Simulation summary

- Ag3GeF8 in C222: HSE06 computed bandgap energy 0.00 eV
- amorphous O0.6667Zr0.1667Si0.1667, Hf on the Zr site, mean over sites: HSE06 (remark: this method failed its lab check; a learned potential made the glass; the carrier often lies away from the defect) acceptor ionization energy (0/-1) 5.07 eV, (0/-1) charge transition level below the CBM 0.50 eV
- Y4CPS2 in P2/m: r2SCAN first-neighbor distance r(Y–C) 2.56 Å, first-neighbor distance r(Y–P) 2.72 Å, first-neighbor distance r(Y–S) 2.77 Å
- BiGaSr in Pnma, (100) slab, 12.5 Å film: PBEsol surface energy γ 0.69 J/m2
- Sm2Fe12P7 in P-6, neutral P vacancy, site 1e at 2/3 1/3 0, P-rich: r2SCAN ΔEf without atomic relaxation 2.89 eV
- silver cadmium iodide in P-42m: PBEsol E_f -0.53 eV atom⁻¹
- Ba6Sn2O in P21/c: HSE06 computed bandgap energy 0.00 eV
- Cr2CuSe4 in Fd-3m: r2SCAN saturation magnetization 0.44 T, spin polarization P at the Fermi energy 52 %; vs experiment: saturation moment per atom 0.706 μB (spinel, 4 K)
- Au15Ag2Ca2 in R-3m: r2SCAN EFG Vzz (Ca) 1.54 ×10²¹ V/m², ηQ(Ca) 0.00, modulus of the calcium nuclear quadrupole coupling e²Qq/h 1.52 MHz, highest Ca NQR frequency 0.326 MHz, EFG Vzz (Ag) 4.74 ×10²¹ V/m², ηQ(Ag) 0.00
- PtGeTe in P2_13: r2SCAN wavenumber ν̃ of the most intense IR line 211 cm^-1, infrared intensity IIR of the strongest IR-active phonon 408 km/mol, total infrared intensity 813 km/mol, ωLO,max 226 cm^-1
- Cd2OTe in I-42d: HSE06 + spin-orbit coupling intrinsic a-axis conductivity per unit relaxation time (σa/τ) at T = 300 K 0.00088 ×10¹⁸ per Ω m s, intrinsic a-axis conductivity per unit relaxation time (σa/τ) at T = 600 K 0.13 ×10¹⁸ per Ω m s, intrinsic a-axis conductivity per unit relaxation time (σa/τ) at T = 900 K 0.82 ×10¹⁸ per Ω m s, σc/τ (undoped, 300 K) 0.0013 ×10¹⁸ per Ω m s, σc/τ (undoped, 600 K) 0.18 ×10¹⁸ per Ω m s, σc/τ (undoped, 900 K) 1.1 ×10¹⁸ per Ω m s
- VZrO4 in P2/c, at 300 K: r²SCAN+U median MFP of heat-carrying phonons 25 nm, median speed of heat-carrying phonons 4.0 km s⁻¹, thermal-conductivity-weighted median phonon lifetime 5.7 ps
- scandium arsenide (100) (Fm-3m)/TbHg(110) (Pm-3m): r²SCAN+rVV10 work of interfacial separation 1.55 J/m2, shortest interatomic distance across the interface 2.88 Å, contact potential difference Φ(ScAs) − Φ(TbHg) 0.62 eV
- Al2ZnMo in I4/mmm: r2SCAN (remark: metallic, and in good metals electrons carry most of the heat) κe (Wiedemann–Franz, 300 K) 52 W/(m·K), K/G 1.36, compressional wave velocity 7.07 km s⁻¹, speed of sound (transverse waves) 4.31 km s⁻¹, mean sound velocity vm 4.76 km s⁻¹, Debye temperature (ΘD) 580 K, amorphous limit of the lattice thermal conductivity 1.5 W/(m·K)
- CaKIBr2 in Cmcm: r²SCAN+rVV10 shifted to the HSE06 gap E_onset (direct absorption, α = 1/μm) 5.61 eV, computed absorption edge offset above Eg 0.75 eV, E_onset (direct absorption, α = 10/μm) 6.07 eV, direct-transition absorption coefficient α(589 nm) 0.00 per μm, maximum theoretical PV efficiency for a 0.5-micrometer-thick absorber (direct absorption only) 0.0 %
- W3NbS3Se5 in P3m1, at 2 GPa: r²SCAN+D3(BJ) average volume per atom 19.1 Å³/atom
- Y4AgIn in P4/mmm: r2SCAN electron count per formula unit in the interstitial region 0.59
- AlAgGeO4 in I-4, Zn on the Al site, 1 in 5: r²SCAN+rVV10 substitution energy E_sub 5.87 eV
- Gd(SeO3)Cl in Pnma, at 300 K: r2SCAN lattice heat conductivity 1.8 W/(m·K), isotope-pure lattice thermal conductivity (LTC) 1.8 W/(m·K), lattice thermal conductivity κL for 100 nm grains 1.5 W/(m·K), lattice thermal diffusivity αL 1.0 mm²/s, volumetric specific heat at constant volume 1.76 MJ/(m³ K), heat-capacity-weighted mean anharmonic linewidth relative to frequency (%) 3.6
- CuNd2CsS4 in Cmcm: HSE06 (remark: 4f levels left out) computed bandgap energy 1.79 eV
- CoYbO3 in Pnma: r²SCAN+U E_VBM − E_VBM(opposite spin) 0.20 eV, conduction band edge splitting ΔEc between spin channels 1.15 eV
- Cu3Rh4 in I4/mmm: r2SCAN normalized volume derivative of the magnetic moment, (V/M)(dM/dV) 10.3, inverse volume compressibility 213 GPa
- simmonsite AlLiNa2F6: r²SCAN+rVV10 compression modulus 70 GPa
- chromium(100) (Im-3m)/copper indium telluride (001) (I-42d): r²SCAN+rVV10 (remark: this method failed a lab check: work of separation) work of interfacial separation 1.73 J/m2
- Mo2Nb3Ti2 in C2/m: r2SCAN interband ε2 at 3 eV 19, interband ε2 at 5 eV 16
- AlCdSbSe in R3m: r²SCAN+rVV10 K/G 2.34, compressional wave velocity 4.17 km s⁻¹, speed of sound (transverse waves) 2.18 km s⁻¹, mean sound velocity vm 2.44 km s⁻¹, Debye temperature (ΘD) 237 K, amorphous limit of the lattice thermal conductivity 0.51 W/(m·K)
- digallium pentatelluride in Cmc2_1: r²SCAN+rVV10 and r²SCAN dimensionless Fröhlich coupling strength for electrons 0.783, electron polaron binding energy 11 meV, polaron effective mass m*p (electron) 0.38 m_0, valence-band Fröhlich constant 1.26, hole-polaron binding energy Eb 17 meV
- Mg5TeSe4 in Immm, -1% biaxial strain in the (100) plane: CHGNet 0.3.0 (machine-learned potential) average volume per atom 21.8 Å³/atom
- GaPdLiF6 in P-31c: r2SCAN ΔE_hull 0.0 meV per atom, atomisation energy per atom 4.02 eV atom⁻¹, ρ 4.83 g cm⁻³
- AlPtRh in Pnma: r2SCAN EFG Vzz (Rh) -3.22 ×10²¹ V/m², ηQ(Rh) 0.46, EFG Vzz (Al) 1.81 ×10²¹ V/m², ηQ(Al) 0.18, modulus of the aluminum nuclear quadrupole coupling e²Qq/h 6.40 MHz, highest Al NQR frequency 1.91 MHz
- SrCaSb in I4/mmm: r²SCAN+rVV10 shifted to the HSE06 gap computed absorption edge offset above Eg 0.16 eV, E_onset (direct absorption, α = 10/μm) 1.61 eV, direct-transition absorption coefficient α(589 nm) 11 per μm, maximum theoretical PV efficiency for a 0.5-micrometer-thick absorber (direct absorption only) 16.9 %
- amorphous Zr0.44La0.22Al0.2Hf0.14O1.79: r²SCAN+rVV10 (remark: a learned potential made the glass) mass density 5.87 g cm⁻³